{"compound": "GaCrF6", "space_group": "P-3", "method": "HSE06", "maximum site-projected spin moment [Bohr magnetons]": 2.861, "energy difference ΔE with respect to the R-3 ordered configuration [meV atom⁻¹]": 0.614}
{"compound": "Sr5CaAl2O8F2", "space_group": "Fmm2", "system": "La on Ca's site, in the growth that favours it most", "method": "r²SCAN with HSE06 band edges", "remark": "further charges may be stable", "formation energy (EF = Eg/2) [eV]": -0.39}